{"formula": "Li2TiO3", "sg": "C2/c", "xc": "rigid-ion Morse (force field)", "cell volume V (24 atoms) [Å³]": 213.8}
{"formula": "TiMnH4", "sg": "R-3m", "xc": "r²SCAN", "cell volume V (hexagonal axes) [Å³]": 129.1, "number of atoms in the cell": 18}